formula	space group	measured	theory	bulk modulus B0 [GPa]
anatase-type SnO2	-	SnO2 (rutile, P42/mnm): bulk modulus = 218 GPa (K' assumed 7)	SG4	151
Mn5Ga2B2	Cmce, orthorhombic	-	DFT-r2SCAN	124
NaIrSSe	R3m, rhombohedral	-	PET-OMAD-S (machine-learned potential)	65
SrSb4O11	P6322, hexagonal	-	DFT-r2SCAN	166